## Co6Si2B in P-62m
DFT-r2SCAN results
unit-cell volume (9 atoms): 90.36 Å³

## Co2PtRuSi4 in Pm
PET-OMat-S (machine-learned potential) results
unit cell volume: 104.6 Å³
number of atoms in the cell: 8
volume per atom: 13.07 Å³

## V5Au in Cmmm
PET-MAD-S 1.6 (machine-learned potential) results
conventional cell volume (Z = 2): 166.6 Å³

## Hf2PdCu2 in P4/mbm
r²SCAN+D3(BJ)-ATM results
cell volume V (10 atoms): 160.7 Å³

## Ru4NiAl5 in C2/m
DFT-r2SCAN results
conventional cell volume: 259.4 Å³
number of formula units Z: 2

## zinc-blende AlAs in F-43m
rSCAN results
conventional cell volume (Z = 4): 182.8 Å³

## PbZn2S2Se in P3m1
DFT-PBE results
cell volume: 154.9 Å³
number of atoms in the cell: 6

## body-centered cubic Mo
DFT-r2SCAN results
unit-cell volume: 31.30 Å³
number of atoms in the cell: 2

## Mg2Cd2S3Te in R3m
DFT-HSE06 results
cell volume (hexagonal axes): 638.1 Å³
number of formula units Z: 3

## Sc2InGaN4 in Cmmm
DFT-PBEsol results
cell volume: 178.2 Å³
number of formula units Z: 2
volume per atom: 11.14 Å³

## InGa4As5 in R3m
PET-OMat-S (machine-learned potential) results
cell volume (hexagonal axes, 30 atoms): 749.7 Å³
volume per atom: 24.99 Å³

## CdHgZnS3 in Imm2
Stillinger-Weber (force field) results
volume of the unit cell: 277.2 Å³
number of formula units Z: 2

## Ba2ZnTe2F2 in P-4m2
SevenNet-0 (machine-learned potential) results
conventional cell volume: 192.8 Å³
number of formula units Z: 1

## BaAl2 in Fd-3m
DFT-r2SCAN results
volume of the unit cell: 616.5 Å³
number of atoms in the cell: 24

## Pb4HgS5 in Amm2
r²SCAN+rVV10 results
volume of the unit cell: 1051 Å³
number of formula units Z: 4

## NbV2Mn3Al6 in Imm2
DFT (LDA) results
unit cell volume: 306.9 Å³
number of formula units Z: 2

## Pd4CuAgAu2 in P4/mmm
DFT-r2SCAN results
unit cell volume (8 atoms): 123.5 Å³
volume per atom: 15.44 Å³

## MnICl in P-3m1
r²SCAN+U results
volume of the unit cell: 180.1 Å³
number of formula units Z: 2

## TiNi2Zn in P4/mmm
r²SCAN+rVV10 results
unit cell volume: 49.46 Å³
number of atoms in the cell: 4

## CrHf3Se8 in R-3m
r²SCAN+rVV10 results
unit cell volume (hexagonal axes, Z = 3): 886.0 Å³

## CaCuS2 in P4/mmm
revPBE results
unit-cell volume (4 atoms): 82.78 Å³

## WC-type NbN
MACE-MPA-0 (machine-learned potential) results
unit cell volume (2 atoms): 21.83 Å³

## Ga3Al3TeSe2S3 in P31m
r²SCAN+D3(BJ) results
volume of the conventional unit cell: 291.1 Å³
number of atoms in the cell: 12
volume per atom: 24.25 Å³

## La4Cu2O4S3 in I4/mmm
r²SCAN+rVV10 results
volume of the unit cell: 461.0 Å³
number of atoms in the cell: 26